ZrRhPdCu (Pmmm) | PET-OMat-S (machine-learned potential) | cell volume V (Z = 1) 61.45 Å³ | volume per atom 15.36 Å³
Zn2SeTe (P3m1) | Stillinger-Weber (force field) | cell volume V 204.6 Å³ | number of formula units Z 2
ZrNbSi2 (Amm2) | DFT-r2SCAN | cell volume V (8 atoms) 131.2 Å³
Mg3(O2)4 (R-3m) | DFT-r2SCAN | cell volume V (hexagonal axes, 33 atoms) 357.7 Å³ | volume per atom 10.84 Å³